Simulation summary

Crystal & Symmetry & Functional & Result \\
\hline
ordered Zr$_{0.5}$Ti$_{0.5}$O$_2$ & P$\bar{4}$2$_1$m & MACE-MPA-0 (machine-learned potential) & unit cell volume (12 atoms) 143.6 Å³; volume per atom 11.97 Å³ \\
2H-BaCoO3 & P63/mmc & PBEsol & unit cell volume 128.9 Å³; number of atoms in the cell 10 \\
Ga$_3$SbAs$_4$ & P3m1 & GFN1-xTB (tight binding) & unit cell volume 202.1 Å³; number of formula units Z 1 \\
cinnabar CdTe & P3121 & Stillinger-Weber (force field) & unit cell volume (Z = 3) 192.4 Å³; volume per atom 32.06 Å³ \\
ordered Mg$_{0.5}$Hg$_{0.5}$S & Cm & MACE-MPA-0 (machine-learned potential) & unit cell volume 401.8 Å³; number of atoms in the cell 16 \\
vacancy-ordered double perovskite Rb$_2$ZrI$_6$ & Fm$\bar{3}$m & r²SCAN+rVV10 & unit cell volume 1518 Å³; number of formula units Z 4 \\
Ca2VO3Cl & P4/nmm & r2SCAN & unit cell volume (Z = 2) 200.8 Å³ \\
Al$_3$SnCu$_2$ & Fmm2 & PET-OMat-S (machine-learned potential) & unit cell volume (24 atoms) 394.0 Å³ \\
Ti$_4$ZnPbC$_2$ & P$\bar{6}$m2 & PBE & unit cell volume 118.9 Å³; number of atoms in the cell 8; volume per atom 14.86 Å³ \\
rocksalt KF & - & PBE & unit cell volume (8 atoms) 158.5 Å³ \\
rhombohedral Sb & R$\bar{3}$m & LDA & unit cell volume (hexagonal axes, 6 atoms) 178.2 Å³ \\
BiLi$_{2}$RbI$_{6}$ & No. 148 & r²SCAN+rVV10 & unit cell volume (hexagonal axes) 1262 Å³; number of atoms in the cell 30 \\
LuMg$_5$Pd$_3$Zn$_3$ & Imm2 & WC & unit cell volume (Z = 2) 406.2 Å³ \\
YAlO$_3$ & P6$_3$cm & r2SCAN & unit cell volume (Z = 6) 349.8 Å³; volume per atom 11.66 Å³ \\
MgHf$_2$C & R3m & optB88-vdW & unit cell volume (hexagonal axes) 218.2 Å³; number of atoms in the cell 12 \\
Ag$_2$CdGeO$_4$ & C2/c & r2SCAN & unit cell volume (32 atoms) 424.3 Å³ \\